Sc-Au-Al compound ScAu3Al (space group C2/m, No. 12) by r2SCAN → DOS at E_F 0.23 per eV per atom
ordered HfSe0.5S0.5 (space group Imma, No. 74) by PBEsol → crystallographic density D_x 10.77 g/cm³, average distance from each atom to its closest neighbor 2.614 angstrom, cell parameter a 4.912 angstrom, lattice constant b 4.916 angstrom, c-axis length 11.95 angstrom, average nearest-neighbor distance at the 10-coordinate Hf site 2.929 angstrom